{"formula": "Nb2Pd3", "sg": "I4/mmm", "xc": "r2SCAN", "unscreened plasma energy of the conduction electrons [eV]": 5.55, "lowest bare plasma energy over all polarisations [eV]": 4.29, "lowest plasmon energy ħω_pl [eV]": 10.77, "plasmonic figure of merit −ε′/ε″ at 633 nm": 0.62, "αs (opaque sample) [%]": 32, "T_vis of a 10 nm film [%]": 22}